DFT results

We ran SevenNet-l3i5 (machine-learned potential) on Ir2LaB2 (Fddd, orthorhombic) and found that its volume of the conventional unit cell (Z = 8) is 621.5 Å³ and its volume per atom is 15.54 Å³.
When Cu2PrB2 (Fmmm, orthorhombic) is calculated with PBEsol, the volume of the conventional unit cell (20 atoms) is 241.9 Å³.
When L12 Fe3Al is calculated with PBEsol, the volume of the conventional unit cell is 46.61 Å³ and the number of atoms in the cell is 4.
When Cu2Ba (P6/mmm, hexagonal) is calculated with LDA, the volume of the conventional unit cell is 67.40 Å³, the number of atoms in the cell is 3 and the volume per atom is 22.47 Å³.
When AlCuNiZr (P-6m2, hexagonal) is calculated with vdW-DF3-opt1, the volume of the conventional unit cell is 117.4 Å³, the number of atoms in the cell is 8 and the volume per atom is 14.67 Å³.
When AuCu7GdLa23O48 (Cm, monoclinic) is calculated with r2SCAN+U, the volume of the conventional unit cell is 2382 Å³ and the number of atoms in the cell is 160.
When AlAgRbF6 (C2, monoclinic) is calculated with SOGGA, the volume of the conventional unit cell (18 atoms) is 304.0 Å³ and the volume per atom is 16.89 Å³.
When WIn6O12 (R-3, rhombohedral) is calculated with PBEsol, the volume of the conventional unit cell (hexagonal axes) is 703.3 Å³ and the number of atoms in the cell is 57.
We ran PBEsol on Cu2Nb2O7 (C2/m) and found that its volume of the conventional unit cell (Z = 2) is 293.0 Å³ and its volume per atom is 13.32 Å³.
When ZnFe4V2Ge (P4/mmm, tetragonal) is calculated with r2SCAN, the volume of the conventional unit cell (Z = 1) is 96.16 Å³ and the volume per atom is 12.02 Å³.
We ran MACE-MPA-0+D3(BJ) (machine-learned potential) on BaAg2SiO3Se (Cmm2) (remark: doubtful: it relaxed to a cell whose proportions differ from the given one's by over 8%) and found that its volume of the conventional unit cell is 559.2 Å³, its number of formula units Z is 4 and its volume per atom is 17.48 Å³.
When CaNaAs (F-43m, cubic) is calculated with optB86b-vdW, the volume of the conventional unit cell is 328.7 Å³ and the number of formula units Z is 4.
We ran CAM-B3LYP on CuCaBaN (Cmcm, orthorhombic) and found that its volume of the conventional unit cell is 387.7 Å³ and its number of formula units Z is 4.
When Zn2FeMnY4C2 (I4/mmm, tetragonal) is calculated with PBEsol, the volume of the conventional unit cell (Z = 2) is 350.6 Å³.
We ran HSE06 on VCu3S4 (P-43m, cubic) and found that its volume of the conventional unit cell is 162.7 Å³, its number of formula units Z is 1 and its volume per atom is 20.34 Å³.
When IrIn2O6 (Pnnm) is calculated with PET-MAD-S 1.6 (machine-learned potential), the volume of the conventional unit cell is 236.7 Å³ and the number of formula units Z is 2.
When Sn2VNb5 (P-4m2, tetragonal) is calculated with PBE, the volume of the conventional unit cell is 146.4 Å³ and the number of formula units Z is 1.
When arsenopyrite-type rhodium diantimonide is calculated with r2SCAN+rVV10, the volume of the conventional unit cell is 263.5 Å³, the number of formula units Z is 4 and the volume per atom is 21.96 Å³.
We ran PBEsol on In8Au3Ag (Pm-3m, cubic) and found that its volume of the conventional unit cell is 280.5 Å³, its number of formula units Z is 1 and its volume per atom is 23.38 Å³.
We ran PET-OMAD-S (machine-learned potential) on InPt9Hf2 (P4/mmm, tetragonal) and found that its volume of the conventional unit cell is 189.8 Å³, its number of atoms in the cell is 12 and its volume per atom is 15.82 Å³.
We ran PET-OMat-S (machine-learned potential) on MgSbAs (Pna2_1, orthorhombic) and found that its volume of the conventional unit cell (Z = 4) is 379.7 Å³ and its volume per atom is 31.65 Å³.
When ordered PbS0.75Se0.25 (R-3m, rhombohedral) is calculated with PBEsol, the volume of the conventional unit cell (hexagonal axes, 24 atoms) is 632.3 Å³.
When Al3CuTi (P3m1, trigonal) is calculated with MACE-MPA-0 (machine-learned potential), the volume of the conventional unit cell (Z = 1) is 82.05 Å³.
When TaNbAsP (Imm2) is calculated with PBEsol, the volume of the conventional unit cell is 130.6 Å³ and the number of atoms in the cell is 8.